Calculated properties

NiRhTaO₆ (space group P4₂nm, #102), at 300 K | r2SCAN+U | lattice thermal conductivity 6.1 W m⁻¹ K⁻¹ | phonon thermal conductivity of the isotopically pure crystal 6.1 W m⁻¹ K⁻¹ | κL at 100 nm grain size 3.7 W m⁻¹ K⁻¹ | thermal diffusivity of the lattice 2.1 mm²/s | CV 2.89 MJ/(m³ K) | specific-heat-weighted anharmonic phonon linewidth in percent of frequency 2.1